Computed values

Compound & Space group & System & Method & Remark & Result \\
\hline
MgTiCu4 & F-43m & - & DFT-r2SCAN & - & λ$_{ep}$ 0.209; average distance an electron travels between collisions at 300 K 8.212 nm \\
monoclinic Ba$_4$IrGa & C2/c & - & DFT-r2SCAN & - & μ_0M_s 0.001 T; spin polarization P at the Fermi energy -61 % \\
triclinic LiAl(IO$_3$)$_4$ & P-1 & - & r2SCAN+rVV10 & - & principal EFG component V$_{zz}$ at the Li site 0.106 ×10²¹ V/m²; Li quadrupolar asymmetry parameter η$_Q$ 0.92; size of the Li NMR quadrupolar coupling C$_Q$ 0.103 MHz; highest-frequency Li NQR line 0.058 MHz; principal EFG component V$_{zz}$ at the Al site -0.95 ×10²¹ V/m²; Al quadrupolar asymmetry parameter η$_Q$ 0.67 \\
monoclinic C$_8$H$_7$BrN$_2$ & P2$_1$/c & - & r2SCAN+rVV10 & - & conduction-band density-of-states effective mass 4.6 m0; conduction band effective density of states N$_c$ at 300 K 2.5e+20 cm⁻³; energy offset of the second conduction band from the first 0.00 eV; hole effective mass m$_h$* 17 m0; density-of-states mass m$_d$* for holes 11 m0; VB effective density of states at 300 K 9.1e+20 cm⁻³ \\
beta-Si$_3$N$_4$ & - & silver incorporated on the silicon sublattice (AgSi) & DFT-HSE06 & - & transition level ε(0/+1) measured from the VBM 0.15 eV; transition level ε(0/+1) measured down from the CBM 5.62 eV; transition level ε(-1/0) measured from the VBM 0.97 eV; transition level ε(-1/0) measured down from the CBM 4.80 eV; transition level ε(-2/-1) measured from the VBM 1.92 eV; transition level ε(-2/-1) measured down from the CBM 3.85 eV \\
monoclinic BaHfSb$_2$O$_8$ & C2/m & - & MACE-MPA-0 (machine-learned potential) & - & cell volume per atom 18 Å^3/atom \\
orthorhombic CuHg$_2$AlTe$_4$ & Pmn2$_1$ & copper-on-mercury antisite (CuHg), at the allowed chemical potentials that minimize its formation energy & r2SCAN+rVV10 with HSE06 band edges & - & E$_{form}$ at the VBM (q = 0) 0.43 eV; E$_{form}$ at the VBM (q = -1) 0.46 eV \\
Ba2Zn2Sb3 & C2/m & - & r2SCAN+rVV10, at 300 K with vibrations & - & V(300 K) from r2SCAN with phonon contributions 31.73 Å^3/atom \\
Ca2Sb2O7 & Imma & Cl on O's site, site 8h at 0 0.09 0.27 & r2SCAN with HSE06 band edges & further charges may be stable & no. of unpaired electrons for defect charge +1 0.00; no. of unpaired electrons for defect charge 0 1 \\
GeSbTe3 & R-3 & at 600 K & r2SCAN+rVV10 & - & a-axis lattice thermal conductivity 1.2 W/(m·K); b-direction phonon thermal conductivity k$_{ph}$ 1.2 W/(m·K) \\
triclinic MgRu$_2$O$_5$ & P-1 & - & DFT-r2SCAN & - & formation enthalpy -1.5 eV/atom \\
orthorhombic MgTiIn & Pmmn & - & DFT-r2SCAN & - & Bader volume averaged over Mg sites 10.3 Å^3; Bader volume averaged over Ti sites 15.5 Å^3; Bader volume averaged over In sites 34.8 Å^3 \\